We ran r2SCAN meta-GGA on TlSnF7 (P21/c) and found that its per-atom electron population of the occupied Sn(5p) states is 0.7, its centre of gravity of the occupied Sn 5p states with respect to the top of the valence band is -2.80 eV, its per-atom electron population of the occupied F(2p) states is 5.6 and its centre of gravity of the occupied F 2p states with respect to the top of the valence band is -1.26 eV.
We ran r2SCAN meta-GGA on monoclinic Ag$_2$BaF$_8$Zr (No. 10) and found that its per-atom electron population of the occupied Ag(4d) states is 9.9, its centre of gravity of the occupied Ag 4d states with respect to the top of the valence band is -0.94 eV, its per-atom electron population of the occupied Ba(5p) states is 5.9, its centre of gravity of the occupied Ba 5p states with respect to the top of the valence band is -10.77 eV, its per-atom electron population of the occupied Zr(4d) states is 1.5 and its centre of gravity of the occupied Zr 4d states with respect to the top of the valence band is -5.50 eV.
When Au2(Se6)(AsF6)2 (P-1) is calculated with r²SCAN+rVV10, the per-atom electron population of the occupied Au(5d) states is 9.6, the centre of gravity of the occupied Au 5d states with respect to the top of the valence band is -2.56 eV, the per-atom electron population of the occupied As(4s) states is 0.6, the centre of gravity of the occupied As 4s states with respect to the top of the valence band is -11.22 eV, the per-atom electron population of the occupied As(4p) states is 0.9 and the centre of gravity of the occupied As 4p states with respect to the top of the valence band is -7.46 eV.
When monoclinic B$_2$Br$_8$Sr (No. 15) is calculated with r²SCAN+rVV10, the per-atom electron population of the occupied B(2p) states is 2.2, the per-atom electron population of the occupied Br(4p) states is 5.3 and the centre of gravity of the occupied Br 4p states with respect to the top of the valence band is -1.84 eV.
When tetragonal AgMgSe$_2$ (No. 123) is calculated with r2SCAN meta-GGA, the per-atom electron population of the occupied Ag(4d) states is 9.7, the barycentre of the filled part of the Ag 4d band referenced to the Fermi energy is -4.27 eV, the per-atom electron population of the occupied Se(4p) states is 5.0 and the barycentre of the filled part of the Se 4p band referenced to the Fermi energy is -2.82 eV.
We ran r2SCAN meta-GGA on La4AgAu3 (Pmm2) and found that its per-atom electron population of the occupied La(5d) states is 2.2, its barycentre of the filled part of the La 5d band referenced to the Fermi energy is -2.04 eV, its per-atom electron population of the occupied La(4f) states is 0.2, its barycentre of the filled part of the La 4f band referenced to the Fermi energy is -2.06 eV, its per-atom electron population of the occupied Ag(4d) states is 9.7 and its barycentre of the filled part of the Ag 4d band referenced to the Fermi energy is -5.33 eV.
We ran r2SCAN meta-GGA on BaMg2Ga2N4 (Cm) and found that its per-atom electron population of the occupied Ba(5p) states is 5.9, its centre of gravity of the occupied Ba 5p states with respect to the top of the valence band is -11.85 eV, its per-atom electron population of the occupied Ga(4s) states is 0.8, its centre of gravity of the occupied Ga 4s states with respect to the top of the valence band is -7.56 eV, its per-atom electron population of the occupied Ga(4p) states is 1.1 and its centre of gravity of the occupied Ga 4p states with respect to the top of the valence band is -3.05 eV.
We ran r2SCAN meta-GGA on trigonal Ni$_2$Pt$_7$ (No. 162) and found that its per-atom electron population of the occupied Ni(3d) states is 8.6, its barycentre of the filled part of the Ni 3d band referenced to the Fermi energy is -2.68 eV, its per-atom electron population of the occupied Pt(5d) states is 9.0 and its barycentre of the filled part of the Pt 5d band referenced to the Fermi energy is -3.55 eV.
We ran r2SCAN meta-GGA on orthorhombic Ga$_2$InSn$_4$ (No. 65) and found that its per-atom electron population of the occupied Ga(4p) states is 2.1, its barycentre of the filled part of the Ga 4p band referenced to the Fermi energy is -3.77 eV, its per-atom electron population of the occupied Sn(5s) states is 1.5, its barycentre of the filled part of the Sn 5s band referenced to the Fermi energy is -6.66 eV, its per-atom electron population of the occupied Sn(5p) states is 2.3 and its barycentre of the filled part of the Sn 5p band referenced to the Fermi energy is -3.05 eV.
When Li3AgHg (C2/c) is calculated with r2SCAN meta-GGA, the per-atom electron population of the occupied Ag(4d) states is 9.9, the barycentre of the filled part of the Ag 4d band referenced to the Fermi energy is -4.82 eV, the per-atom electron population of the occupied Hg(5d) states is 9.9 and the barycentre of the filled part of the Hg 5d band referenced to the Fermi energy is -7.71 eV.
We ran r2SCAN meta-GGA on tetragonal Hf$_2$NPtV (No. 123) and found that its per-atom electron population of the occupied N(2p) states is 4.1 and its barycentre of the filled part of the N 2p band referenced to the Fermi energy is -5.69 eV.
When Zr5Ag (P4/mmm) is calculated with r2SCAN meta-GGA, the per-atom electron population of the occupied Zr(4d) states is 3.1, the barycentre of the filled part of the Zr 4d band referenced to the Fermi energy is -1.44 eV, the per-atom electron population of the occupied Ag(4d) states is 9.7 and the barycentre of the filled part of the Ag 4d band referenced to the Fermi energy is -5.38 eV.
When Y4Sb3Te (Pmmm) is calculated with r²SCAN+rVV10, the per-atom electron population of the occupied Y(4d) states is 2.0, the barycentre of the filled part of the Y 4d band referenced to the Fermi energy is -3.20 eV, the per-atom electron population of the occupied Sb(5s) states is 1.5, the barycentre of the filled part of the Sb 5s band referenced to the Fermi energy is -9.72 eV, the per-atom electron population of the occupied Sb(5p) states is 3.9 and the barycentre of the filled part of the Sb 5p band referenced to the Fermi energy is -2.83 eV.
When CoIrSn4 (P4/mmm) is calculated with r2SCAN meta-GGA, the per-atom electron population of the occupied Co(3d) states is 8.1, the barycentre of the filled part of the Co 3d band referenced to the Fermi energy is -1.26 eV, the per-atom electron population of the occupied Ir(5d) states is 8.3, the barycentre of the filled part of the Ir 5d band referenced to the Fermi energy is -2.77 eV, the per-atom electron population of the occupied Sn(5s) states is 1.4 and the barycentre of the filled part of the Sn 5s band referenced to the Fermi energy is -7.73 eV.
We ran r²SCAN+U on triclinic Cr$_4$Mn$_5$O$_{12}$ (No. 2) and found that its per-atom electron population of the occupied Mn(3d) states is 5.1, its centre of gravity of the occupied Mn 3d states with respect to the top of the valence band is -3.40 eV, its per-atom electron population of the occupied Cr(3d) states is 4.1, its centre of gravity of the occupied Cr 3d states with respect to the top of the valence band is -2.87 eV, its per-atom electron population of the occupied O(2p) states is 5.1 and its centre of gravity of the occupied O 2p states with respect to the top of the valence band is -4.42 eV.
When Nb2W3Mo (Cmmm) is calculated with r2SCAN meta-GGA, the per-atom electron population of the occupied Nb(4d) states is 4.3, the barycentre of the filled part of the Nb 4d band referenced to the Fermi energy is -2.36 eV, the per-atom electron population of the occupied W(5d) states is 4.9, the barycentre of the filled part of the W 5d band referenced to the Fermi energy is -2.36 eV, the per-atom electron population of the occupied Mo(4d) states is 5.2 and the barycentre of the filled part of the Mo 4d band referenced to the Fermi energy is -2.66 eV.